DFT results

Calculations on Zr_Lu (site 2 of 3) in YLuO3 in Cm (1 of 6 replaced) with PBEsol yield a total magnetic moment per cell of 0.958 Bohr magnetons and a highest spin moment of any atom of 0.257 Bohr magnetons.
Calculations on RbPbZnBr5 in C2/c with r²SCAN+rVV10 yield an average Bader volume per Rb atom of 30.1 Å3, an average Bader volume per Pb atom of 25.6 Å3, an average Bader volume per Zn atom of 13.9 Å3 and an average Bader volume per Br atom of 42.0 Å3.